At the r²SCAN level, a small electron polaron in orthorhombic Ba2Ge in Pnma, #62 (remark: no self-trapped carrier was found) shows a stabilisation energy of the self-trapped state of 0.00 eV. At the r²SCAN level, a self-trapped hole (STH) in monoclinic KLYF (KLiYF5) in P21/c, #14 shows a stabilisation energy of the self-trapped state of 2.01 eV, an energy level above the valence band maximum of 4.71 eV and a distortion energy E_dist of 2.70 eV. At the r²SCAN level, a self-trapped hole (STH) in orthorhombic magnesium metasilicate (MgSiO3) in Pbca, #61 shows a stabilisation energy of the self-trapped state of 1.08 eV, an energy level above the valence band maximum of 2.54 eV, a distortion energy E_dist of 1.46 eV and a hopping energy barrier E_hop of 0.43 eV. At the r2SCAN+rVV10 level, a self-trapped hole (STH) in rock-salt strontium selenide in Fm-3m, #225 (remark: no self-trapped carrier was found) shows a stabilisation energy of the self-trapped state of 0.00 eV. At the r²SCAN level, a self-trapped hole (STH) in tetragonal Li8N2Se in I41md, #109 shows a stabilisation energy of the self-trapped state of 0.40 eV, an energy level above the valence band maximum of 0.98 eV, a distortion energy E_dist of 0.58 eV and a hopping energy barrier E_hop of 0.05 eV. According to r2SCAN+rVV10, a small electron polaron in triclinic C19H13BrO3S in P-1, #2 has a stabilisation energy of the self-trapped state of 0.21 eV, a depth of the level below the bottom of the conduction band of 0.53 eV, a distortion energy E_dist of 0.32 eV and a hopping energy barrier E_hop of 0.12 eV. At the r²SCAN level, a self-trapped hole (STH) in monoclinic Na2Ge3P3 in C2/m, #12 (remark: no self-trapped carrier was found) shows a stabilisation energy of the self-trapped state of 0.00 eV. According to r²SCAN, a self-trapped hole (STH) in cubic SrMgNiH4 in P213, #198 has a stabilisation energy of the self-trapped state of 0.25 eV, an energy level above the valence band maximum of 0.62 eV and a distortion energy E_dist of 0.37 eV.